DFT results

Ru3Pt2NiAl2 (P4/mmm), +5.4% shear strain between [001] and [110]
functional: DFT (LDA)
D(E) averaged from about 0.2 eV below to about 0.2 eV above EF: 0.951 states/eV per atom

AgNbS3 (Cmcm)
functional: HSE06 + SOC
σcc/τ at zero doping and T = 300 K: 0.0093 ×10¹⁸ per Ω m s
σcc/τ at zero doping and T = 600 K: 0.38 ×10¹⁸ per Ω m s
σcc/τ at zero doping and T = 900 K: 1.6 ×10¹⁸ per Ω m s

pyrochlore iridate Y₂Ir₂O₇
functional: DFT (r2SCAN)
net spin moment: 0.18 Bohr magnetons per atom

Al₂O₃ with a largely disordered Hf₃Ni metal gate, with 7 O/nm² at the interface
functional: DFT (r2SCAN)
remark: a learned potential made the glass; this method failed its lab check
effective metal work function: 3.565 eV

Sr₂Zn₃Al₄Si (No. 115)
functional: DFT (r2SCAN)
plasma frequency: 4.04 eV
√⟨v_F²⟩: 6.62 ×10⁵ m/s
ρ·λ: 21.7 ×10⁻¹⁶ Ω m²
smallest intraband plasma frequency: 2.97 eV
max. plasma freq.: 4.49 eV
figure of merit ρλ along the optimal transport axis: 18.5 ×10⁻¹⁶ Ω m²

indium(III) chloride (No. 12)
functional: DFT (r2SCAN)
formation energy: -1.40 eV/atom
lab value: formation enthalpy = -537 kJ/mol, or -1.39 eV/atom (298 K)

NaLi₂PaS₄ (No. 10)
functional: DFT (r2SCAN)
distance to the convex hull: 44 meV/atom
atomization energy per atom: 4.45 eV/atom
crystal density: 4.02 g/cm^3
formation energy with SOC: -1.659 eV/atom

tetragonal LaOCl (001)/cuprite Cu₂O (110) interface
functional: r²SCAN+rVV10
minimum atom–atom distance between film and substrate: 2.20 Å
interface dipole Δ: -0.904 eV